DFT results

[r2SCAN+U] ScCuF5 in C2/c, monoclinic: E_above_hull = 31 meV/atom, ρ_calc = 3.76 g/cm³
[r²SCAN] HgNaRbF6 in P312, trigonal: E_above_hull = 25 meV/atom, cohesive energy (E_coh) = 2.79 eV/atom, ρ_calc = 4.02 g/cm³, ΔHf (incl. SOC) = -1.960 eV/atom
[r2SCAN+U] MnCePb2O6 in C2/m, monoclinic: E_above_hull = 119 meV/atom, ρ_calc = 8.54 g/cm³
[r2SCAN+rVV10] NpNa2Se3 in C2/m, monoclinic: E_above_hull = 0.0 meV/atom, cohesive energy (E_coh) = 4.11 eV/atom, ρ_calc = 5.61 g/cm³, ΔHf (incl. SOC) = -1.558 eV/atom
[r²SCAN] K3NpO4(OH)2·2H2O in P21/c: E_above_hull = 0.0 meV/atom, cohesive energy (E_coh) = 4.19 eV/atom, ρ_calc = 3.71 g/cm³, ΔHf (incl. SOC) = -1.785 eV/atom
[r2SCAN+rVV10] YNa2SbTe4 in P2/m, monoclinic: E_above_hull = 5 meV/atom, cohesive energy (E_coh) = 3.48 eV/atom, ρ_calc = 5.11 g/cm³, ΔHf (incl. SOC) = -1.040 eV/atom
[r²SCAN] V2PaYO8 in I-4m2, tetragonal: E_above_hull = 75 meV/atom, cohesive energy (E_coh) = 6.81 eV/atom, ρ_calc = 5.64 g/cm³, ΔHf (incl. SOC) = -3.266 eV/atom
[r2SCAN+rVV10] C2H2CdIN3S in Pbcn, orthorhombic: E_above_hull = 180 meV/atom, cohesive energy (E_coh) = 4.19 eV/atom, ρ_calc = 3.46 g/cm³, ΔHf (incl. SOC) = -0.150 eV/atom
[r2SCAN+rVV10] ordered MgTe0.2Se0.8 in P3m1, trigonal: E_above_hull = 31 meV/atom, cohesive energy (E_coh) = 3.59 eV/atom, ρ_calc = 3.42 g/cm³, ΔHf (incl. SOC) = -1.351 eV/atom
[r2SCAN+rVV10] C10H11F3O2S in P21, monoclinic: E_above_hull = 233 meV/atom, cohesive energy (E_coh) = 4.68 eV/atom, ρ_calc = 1.62 g/cm³
[r2SCAN+rVV10] CsAuThTe3 in Cmcm: E_above_hull = 0.0 meV/atom, cohesive energy (E_coh) = 4.26 eV/atom, ρ_calc = 7.22 g/cm³, ΔHf (incl. SOC) = -1.179 eV/atom
[r2SCAN+rVV10] C9H12BIO5 in P-1: E_above_hull = 272 meV/atom, cohesive energy (E_coh) = 4.69 eV/atom, ρ_calc = 2.04 g/cm³, ΔHf (incl. SOC) = -0.427 eV/atom
[r2SCAN+rVV10] Rb8As2Se in Immm, orthorhombic: E_above_hull = 10 meV/atom, cohesive energy (E_coh) = 2.05 eV/atom, ρ_calc = 3.60 g/cm³
[r2SCAN+rVV10] Ba8AsP3I4 in R-3m: E_above_hull = 1 meV/atom, cohesive energy (E_coh) = 4.05 eV/atom, ρ_calc = 4.58 g/cm³, ΔHf (incl. SOC) = -1.716 eV/atom
[r2SCAN+rVV10] FeK2Se2 in Ibam, orthorhombic: E_above_hull = 11 meV/atom, cohesive energy (E_coh) = 3.48 eV/atom, ρ_calc = 3.43 g/cm³
[r2SCAN+rVV10] BiBr11 in P-1, triclinic: E_above_hull = 97 meV/atom, cohesive energy (E_coh) = 1.74 eV/atom, ρ_calc = 4.20 g/cm³, ΔHf (incl. SOC) = -0.146 eV/atom
[r²SCAN] ZrAs2O7 (zirconium pyroarsenate) in P21/c, monoclinic: E_above_hull = 0.0 meV/atom, cohesive energy (E_coh) = 5.18 eV/atom, ρ_calc = 3.67 g/cm³
[r2SCAN+rVV10] Au2Cs6ClF3 in C2/m, monoclinic: E_above_hull = 43 meV/atom, cohesive energy (E_coh) = 3.27 eV/atom, ρ_calc = 5.46 g/cm³, ΔHf (incl. SOC) = -1.900 eV/atom
[r²SCAN] HoScS3 in Pnma (remark: 4f levels left out): E_above_hull = 9 meV/atom, ρ_calc = 4.82 g/cm³
[r2SCAN+U+rVV10] Mn5NiCl12 in C2/m, monoclinic: E_above_hull = 5 meV/atom, ρ_calc = 3.13 g/cm³
[r²SCAN] Y2SiP4O15 in P21212, orthorhombic: E_above_hull = 11 meV/atom, cohesive energy (E_coh) = 6.07 eV/atom, ρ_calc = 3.02 g/cm³
[r²SCAN] NiCr2B2 in Immm, orthorhombic: E_above_hull = 7 meV/atom, cohesive energy (E_coh) = 5.15 eV/atom, ρ_calc = 6.74 g/cm³
[r2SCAN+rVV10] Li2HgBr4 in I-4: E_above_hull = 36 meV/atom, cohesive energy (E_coh) = 2.60 eV/atom, ρ_calc = 4.53 g/cm³, ΔHf (incl. SOC) = -1.187 eV/atom
[r²SCAN] LiAuF4 (lithium tetrafluoroaurate) in C2/c, monoclinic: E_above_hull = 0.0 meV/atom, cohesive energy (E_coh) = 3.34 eV/atom, ρ_calc = 6.04 g/cm³, ΔHf (incl. SOC) = -1.937 eV/atom
[r²SCAN] ScYBa2O5 in Cmc21, orthorhombic: E_above_hull = 56 meV/atom, cohesive energy (E_coh) = 6.31 eV/atom, ρ_calc = 5.45 g/cm³
[r2SCAN+rVV10] BaNa4Si2Se6 in C2, monoclinic: E_above_hull = 0.0 meV/atom, cohesive energy (E_coh) = 3.78 eV/atom, ρ_calc = 3.73 g/cm³
[r2SCAN+rVV10] TlFr2SbBr6 in Fm-3m, cubic: E_above_hull = 29 meV/atom, ρ_calc = 5.18 g/cm³, ΔHf (incl. SOC) = -1.272 eV/atom
[r2SCAN+rVV10] C16H22La2O14P4 in P-1, triclinic: E_above_hull = 94 meV/atom, cohesive energy (E_coh) = 5.13 eV/atom, ρ_calc = 2.39 g/cm³
[r2SCAN+rVV10] TaK2FrTe4 in I-42m, tetragonal: E_above_hull = 15 meV/atom, ρ_calc = 4.94 g/cm³, ΔHf (incl. SOC) = -0.920 eV/atom
[r2SCAN+rVV10] In3AsTeSe2 in Cm: E_above_hull = 22 meV/atom, cohesive energy (E_coh) = 3.20 eV/atom, ρ_calc = 5.39 g/cm³, ΔHf (incl. SOC) = -0.501 eV/atom
[r2SCAN+U] kroehnkite Na2Cu(SO4)2·2H2O: E_above_hull = 0.0 meV/atom, ρ_calc = 2.95 g/cm³ [measured: density = 2.92 g/cm³ (kroehnkite)]
[r2SCAN+U+rVV10] TiIn2SrF8 in P2/m, monoclinic: E_above_hull = 143 meV/atom, ρ_calc = 4.25 g/cm³